## CuAu-I ordered In₀.₅Ga₀.₅As (P4̄m2, no. 115), silicon-silicon pair (Si_Ga–Si_Ga), an ordered alloy
hybrid DFT (HSE06) results
remark: Si_Ga–Si_Ga(+2) can rearrange into a lower defect; shallow levels aren't counted
sole stable charge state q: 2 e